crystal	space group	functional	vibrational free energy (50 K) [meV/atom]	vibrational free energy (100 K) [meV/atom]	vibrational free energy (200 K) [meV/atom]	vibrational free energy (298 K) [meV/atom]	vibrational free energy (600 K) [meV/atom]	vibrational free energy (1000 K) [meV/atom]
Cu2ZnGeTe2S2	Fmm2	r2SCAN	29	24	3	-29	-171	-418
tetragonal As₂BaNi₂	-	r2SCAN	25	20	-4	-39	-190	-449